First-principles data

- Zr₂Ni₃Sn₂ intermetallic in R3m, #160: r²SCAN energy above hull 82 meV/atom, cohesive energy 5.12 eV/atom, states at Fermi level 0.42 per eV per atom, unenhanced Sommerfeld coefficient 6.93 mJ/(mol K²), density 8.31 g/cm³, formation energy with spin-orbit coupling -0.566 eV/atom
- MoGaAl₄ intermetallic in P6₃22, #182: r²SCAN energy above hull 31 meV/atom, cohesive energy 4.03 eV/atom, states at Fermi level 0.15 per eV per atom, unenhanced Sommerfeld coefficient 2.10 mJ/(mol K²), density 5.00 g/cm³
- La₄FeIn intermetallic in Immm, #71: r²SCAN energy above hull 79 meV/atom, cohesive energy 3.98 eV/atom, states at Fermi level 0.82 per eV per atom, unenhanced Sommerfeld coefficient 11.64 mJ/(mol K²), density 6.62 g/cm³
- Ti₃Rh₄Zn intermetallic in R3̄m, #166: r²SCAN energy above hull 27 meV/atom, cohesive energy 5.47 eV/atom, states at Fermi level 1.15 per eV per atom, unenhanced Sommerfeld coefficient 21.76 mJ/(mol K²), density 8.97 g/cm³